Within PBEsol, V2TiO5 (Cmcm) is found to have a unit cell volume of 352.3 Å³, a number of formula units Z of 4 and a volume per atom of 11.01 Å³.

Within HSEsol, ZnTa4C2P (P-6m2) is found to have a unit cell volume (8 atoms) of 108.8 Å³.

Within PET-OMat-S (machine-learned potential), Sn5SeTe4 (R-3m) is found to have a unit cell volume (hexagonal axes) of 953.2 Å³ and a number of formula units Z of 3.

Fe5Co6Ga (Cmmm) was studied in PBEsol, where its unit cell volume equals 265.9 Å³ and its number of atoms in the cell equals 24.

YCuIn (P-62m) was studied in PET-MAD-S 1.6 (machine-learned potential), where its unit cell volume equals 189.1 Å³ and its number of atoms in the cell equals 9.

Within r2SCAN, VIr2Al8 (Immm) is found to have a unit cell volume (22 atoms) of 328.5 Å³.

OsReTa (I4mm) was studied in r2SCAN, where its unit cell volume (6 atoms) equals 94.14 Å³.

Within r²SCAN+D4, HgICl (Cmcm) is found to have a unit cell volume of 426.5 Å³ and a number of atoms in the cell of 12.

Within r2SCAN, vacancy-ordered double perovskite Rb2ZrCl6 (Fm-3m) is found to have a unit cell volume (Z = 4) of 1059 Å³.

Within SCAN, MnBaO3 (P6_3mc) is found to have a unit cell volume of 135.0 Å³ and a number of atoms in the cell of 10.

ZnTi (Fd-3m) was studied in r2SCAN, where its unit cell volume equals 252.6 Å³, its number of atoms in the cell equals 16 and its volume per atom equals 15.79 Å³.

Within PBE, RhCo3 (R-3m) is found to have a unit cell volume (hexagonal axes) of 143.4 Å³ and a number of formula units Z of 3.

MgSb2TiS6 (R3) was studied in PBEsol, where its unit cell volume (hexagonal axes) equals 646.0 Å³ and its number of atoms in the cell equals 30.

Hf3VCN3 (I4mm) was studied in PBE (remark: doubtful), where its unit cell volume equals 181.1 Å³ and its number of atoms in the cell equals 16.

Hf2PtSe3STe2 (Cm) was studied in r²SCAN+D3(BJ), where its unit cell volume (18 atoms) equals 454.6 Å³.

Within HISS, MoP2 (C2/m) is found to have a unit cell volume (Z = 4) of 169.5 Å³ and a volume per atom of 14.12 Å³.

Within r2SCAN, Sn4CuMn (P4/mcc) is found to have a unit cell volume (Z = 2) of 248.6 Å³.

Within LDA, GePbC (I41md) is found to have a unit cell volume (12 atoms) of 238.0 Å³.

GaRu3 (Pm-3m) was studied in revTPSS, where its unit cell volume equals 54.68 Å³ and its number of atoms in the cell equals 4.

InCu3 (P6_3/mmc) was studied in r2SCAN, where its unit cell volume equals 110.6 Å³ and its number of formula units Z equals 2.

NiAl2 (P-3m1) was studied in revPBE, where its unit cell volume (Z = 1) equals 41.96 Å³.

Within r2SCAN, Pt4CaSi4 (I422) is found to have a unit cell volume (18 atoms) of 320.0 Å³.

Within r²SCAN+rVV10, CdZnIn4Se8 (F-43m) is found to have a unit cell volume (56 atoms) of 1426 Å³ and a volume per atom of 25.46 Å³.

Ba3AlF9 (Pnma) was studied in r2SCAN, where its unit cell volume equals 828.4 Å³ and its number of atoms in the cell equals 52.

Hg2Cd3SSe4 (R3m) was studied in Stillinger-Weber (force field), where its unit cell volume (hexagonal axes, 30 atoms) equals 818.3 Å³.

Ga3InSe6 (P1) was studied in r2SCAN, where its unit cell volume equals 266.9 Å³, its number of formula units Z equals 1 and its volume per atom equals 26.69 Å³.

PtSn2Se6 (P-3m1) was studied in rev-vdW-DF2, where its unit cell volume (Z = 1) equals 222.6 Å³.

Within r2SCAN, Al2Lu4C5 (P-1) is found to have a unit cell volume (22 atoms) of 315.5 Å³ and a volume per atom of 14.34 Å³.

MoVNaO6 (P3) was studied in r2SCAN, where its unit cell volume equals 111.8 Å³ and its number of formula units Z equals 1.

Within r2SCAN, BaGaB4O8(OH)·H2O (C2/c) is found to have a unit cell volume (Z = 8) of 1646 Å³.

PbCuAgSiTe4 (I-4) was studied in OFR2, where its unit cell volume (16 atoms) equals 491.1 Å³.

B4N2AsP (Pm) was studied in SevenNet-0 (machine-learned potential) (remark: doubtful: it relaxed to a cell whose proportions differ from the given one's by over 8%), where its unit cell volume (8 atoms) equals 71.26 Å³.